Task: estimate the r2SCAN meta-GGA result for yttrium indium titanium oxide (YInTiO5) (#115).
Answer: cell volume V 780.2 Å³, number of formula units Z 8 and volume per atom 12.19 Å³